CaZn(SO4)2 in C2/m | r2SCAN | mean Bader basin volume (Ca) 12.4 Å³ | mean Bader basin volume (Zn) 8.7 Å³ | mean Bader basin volume (S) 3.5 Å³ | mean Bader basin volume (O) 14.9 Å³